formula; symmetry; theory; remark; net moment per formula unit [μB]
Fe2Th; P6_3/mmc; r2SCAN meta-GGA; the magnetic order is undecided; 4.37
Mn2Pt3Al; P4mm; optB88-vdW; another spin order may be lower; 7.33
Ba2FeNi3P8; P-4m2; GGA-PBEsol; another spin order may be lower; 0.76
BeF2Hg; Fd-3m; HSE06+D3; -; 0.00
V4C3; Cmmm; r2SCAN meta-GGA; -; 0.00
CuNa2S4Ta; I-42m; r2SCAN meta-GGA; -; 0.00
D019 InNi3; -; PBEsol+SOC; -; 0.48
AsGaGe2; R3m; r2SCAN+rVV10; -; 0.00
F6MnW; R-3; MS-B86bl; -; 3.00
CdSb2O5; Pbca; r2SCAN meta-GGA; -; 0.00
LiO3Re; R3c; r2SCAN+rVV10; -; 0.00
KCu3S2; C2/m; GGA-PBE; -; 0.00
NOTi3; C2/m; r2SCAN meta-GGA; -; 0.00
Fe2NiPb; F-43m; optB88-vdW; another spin order may be lower; 5.25
AgCrNa2O3; P-1; r2SCAN meta-GGA; another spin order may be lower; 3.00
CrMg4O7Sc; P6_3/mmc; PBE+U; another spin order may be lower; 3.00
GaYZn; P6_3/mmc; r2SCAN meta-GGA; -; 0.00
Ba2Cu2Fe2O9Sr2; P4/mmm; r2SCAN meta-GGA; -; 0.00
strontium zinc oxide; Pnma; r2SCAN meta-GGA; -; 0.00
CoFe2HfO6; R3; r2SCAN+U; -; 7.0
ytterbium(II) iodide; Cmce; GGA-PBE; -; 0.00
Mn3CdZn2; Cmmm; GGA-PBE; another spin order may be lower; 9.09
Cu8Ga7O16V; C2/m; r2SCANh; the magnetic order is undecided; 2.00
BiSc3Te2; R-3m; r2SCAN+D4; -; 0.00
TaCrSiC3; P3m1; r2SCAN meta-GGA; another spin order may be lower; 2.42
AgBr6MnSnTl; R3; PBEsol+SOC; another spin order may be lower; 5.00
Cr2MnSb3; P-3m1; r2SCAN meta-GGA; another spin order may be lower; 9.37
Co2Fe2VO6(PO4); C2; r2SCAN+U; -; 0.00
Cu2Ge3O8; C2/m; r2SCAN+U; -; 0.00
AgNa2O7P2; C2/c; r2SCAN meta-GGA; -; 0.00
BFe2Mn2Pt4; P4/mmm; r2SCAN meta-GGA; -; 0.00
AlCrCuO4; Imma; r2SCAN+U; -; 2.00